With MACE-MPA-0 (machine-learned potential), we obtain for layered perovskite LiLaNb2O7 (I-4m2, No. 119) a cell volume of 305.7 Å³ and a number of atoms in the cell of 22.

Calculations on LiSrAs (Pnma, No. 62) with DFT (PBEsol) yield a cell volume (Z = 4) of 271.0 Å³.